1. intermetallic FeIr2 [Cm]: r²SCAN energy above hull 36 meV/atom, cohesive energy 6.41 eV/atom, states at Fermi level 0.70 per eV per atom, unenhanced Sommerfeld coefficient 4.95 mJ/(mol K²), density 17.87 g/cm³, formation energy with spin-orbit coupling -0.110 eV/atom
2. intermetallic Sc5Pt6Al [Immm]: r²SCAN energy above hull 47 meV/atom, cohesive energy 6.07 eV/atom, states at Fermi level 0.48 per eV per atom, unenhanced Sommerfeld coefficient 13.7 mJ/(mol K²), density 11.48 g/cm³, formation energy with spin-orbit coupling -1.224 eV/atom
3. intermetallic Zr8Pd3In [P4/mmm]: r²SCAN energy above hull 24 meV/atom, cohesive energy 5.45 eV/atom, states at Fermi level 0.73 per eV per atom, unenhanced Sommerfeld coefficient 20.8 mJ/(mol K²), density 7.77 g/cm³
4. titanium cobalt silicide Ti2CoSi2 [C2/m]: r²SCAN energy above hull 23 meV/atom, cohesive energy 5.44 eV/atom, states at Fermi level 0.47 per eV per atom, unenhanced Sommerfeld coefficient 5.60 mJ/(mol K²), density 5.08 g/cm³
5. intermetallic Ba3Au4Bi2 [C2/m]: r²SCAN+rVV10 energy above hull 44 meV/atom, cohesive energy 3.83 eV/atom, states at Fermi level 0.33 per eV per atom, unenhanced Sommerfeld coefficient 6.93 mJ/(mol K²), density 9.69 g/cm³, formation energy with spin-orbit coupling -0.810 eV/atom
6. ScZn11Si [C2/m]: r²SCAN energy above hull 79 meV/atom, cohesive energy 2.00 eV/atom, states at Fermi level 0.23 per eV per atom, unenhanced Sommerfeld coefficient 7.2 mJ/(mol K²), density 6.85 g/cm³
7. intermetallic Ti5Mn4Ru [P4/mmm]: r²SCAN energy above hull 2 meV/atom, cohesive energy 4.53 eV/atom, states at Fermi level 0.76 per eV per atom, unenhanced Sommerfeld coefficient 17.9 mJ/(mol K²), density 6.68 g/cm³
8. Ag6ClLuO8 [Fm-3m]: r²SCAN energy above hull 0.0 meV/atom, cohesive energy 3.64 eV/atom, states at Fermi level 0.58 per eV per atom, unenhanced Sommerfeld coefficient 21.8 mJ/(mol K²), density 6.83 g/cm³
9. Sc5Au4Zn [P4/mmm]: r²SCAN energy above hull 6 meV/atom, cohesive energy 4.30 eV/atom, states at Fermi level 0.60 per eV per atom, unenhanced Sommerfeld coefficient 14.1 mJ/(mol K²), density 9.33 g/cm³, formation energy with spin-orbit coupling -0.797 eV/atom
10. cerium platinum gallium silicide CePt2GaSi [P4/nmm]: r²SCAN energy above hull 0.0 meV/atom, cohesive energy 5.70 eV/atom, states at Fermi level 0.61 per eV per atom, unenhanced Sommerfeld coefficient 7.20 mJ/(mol K²), density 11.34 g/cm³, formation energy with spin-orbit coupling -1.122 eV/atom
11. zirconium chromium gallium carbide Zr2Cr4Ga3C3 [C2/c]: r²SCAN energy above hull 0.0 meV/atom, cohesive energy 5.17 eV/atom, states at Fermi level 0.36 per eV per atom, unenhanced Sommerfeld coefficient 10.2 mJ/(mol K²), density 6.94 g/cm³
12. CaAg2Zn2 [I4/mmm]: r²SCAN energy above hull 58 meV/atom, cohesive energy 2.34 eV/atom, states at Fermi level 0.43 per eV per atom, unenhanced Sommerfeld coefficient 5.10 mJ/(mol K²), density 6.36 g/cm³
13. silver indium antimonide Ag15In4Sb [P4/mmm]: r²SCAN energy above hull 36 meV/atom, cohesive energy 2.78 eV/atom, states at Fermi level 0.27 per eV per atom, unenhanced Sommerfeld coefficient 12.6 mJ/(mol K²), density 9.84 g/cm³, formation energy with spin-orbit coupling -0.025 eV/atom
14. platinum silver boride Pt9Ag3B5 [P-62m]: r²SCAN energy above hull 78 meV/atom, cohesive energy 5.48 eV/atom, states at Fermi level 0.22 per eV per atom, unenhanced Sommerfeld coefficient 9.0 mJ/(mol K²), density 15.95 g/cm³, formation energy with spin-orbit coupling -0.123 eV/atom
15. intermetallic MoFeNiRh [I-4m2]: r²SCAN energy above hull 89 meV/atom, cohesive energy 5.17 eV/atom, states at Fermi level 0.57 per eV per atom, unenhanced Sommerfeld coefficient 5.36 mJ/(mol K²), density 10.1 g/cm³
16. Hf3FeC [Cmcm]: r²SCAN energy above hull 112 meV/atom, cohesive energy 6.70 eV/atom, states at Fermi level 0.64 per eV per atom, unenhanced Sommerfeld coefficient 7.50 mJ/(mol K²), density 12.21 g/cm³, formation energy with spin-orbit coupling -0.436 eV/atom
17. nickel platinum germanide NiPtGe2 [Pmc2_1]: r²SCAN energy above hull 9 meV/atom, cohesive energy 4.89 eV/atom, states at Fermi level 0.27 per eV per atom, unenhanced Sommerfeld coefficient 2.56 mJ/(mol K²), density 11.15 g/cm³, formation energy with spin-orbit coupling -0.352 eV/atom
18. CrSiAsO [P4/nmm]: r²SCAN energy above hull 684 meV/atom, cohesive energy 4.13 eV/atom, states at Fermi level 0.13 per eV per atom, unenhanced Sommerfeld coefficient 1.20 mJ/(mol K²), density 3.97 g/cm³
19. RhBiAs [P21/c]: r²SCAN energy above hull 0.0 meV/atom, cohesive energy 3.94 eV/atom, states at Fermi level 0.06 per eV per atom, unenhanced Sommerfeld coefficient 0.42 mJ/(mol K²), density 10.2 g/cm³, formation energy with spin-orbit coupling -0.379 eV/atom
20. Cs3TlU2Te6 [C2/m]: r²SCAN+rVV10 energy above hull 0.0 meV/atom, cohesive energy 3.76 eV/atom, states at Fermi level 0.19 per eV per atom, unenhanced Sommerfeld coefficient 5.3 mJ/(mol K²), density 6.19 g/cm³, formation energy with spin-orbit coupling -1.106 eV/atom
21. rubidium mercury telluride RbHgTe [Imm2]: r²SCAN+rVV10 energy above hull 43 meV/atom, cohesive energy 2.07 eV/atom, states at Fermi level 0.02 per eV per atom, unenhanced Sommerfeld coefficient 0.15 mJ/(mol K²), density 6.58 g/cm³, formation energy with spin-orbit coupling -0.717 eV/atom
22. Ba7Cl2O15Ru4 [R-3m]: r²SCAN energy above hull 0.0 meV/atom, cohesive energy 5.31 eV/atom, states at Fermi level 0.08 per eV per atom, unenhanced Sommerfeld coefficient 5.3 mJ/(mol K²), density 5.51 g/cm³
23. intermetallic Ca3In3SnBi2 [P-62m]: r²SCAN+rVV10 energy above hull 101 meV/atom, cohesive energy 3.11 eV/atom, states at Fermi level 0.44 per eV per atom, unenhanced Sommerfeld coefficient 9.27 mJ/(mol K²), density 6.22 g/cm³, formation energy with spin-orbit coupling -0.529 eV/atom
24. InPt2RhY3Zn2 [Amm2]: r²SCAN energy above hull 20 meV/atom, cohesive energy 4.79 eV/atom, states at Fermi level 0.73 per eV per atom, unenhanced Sommerfeld coefficient 15.48 mJ/(mol K²), density 9.25 g/cm³, formation energy with spin-orbit coupling -0.946 eV/atom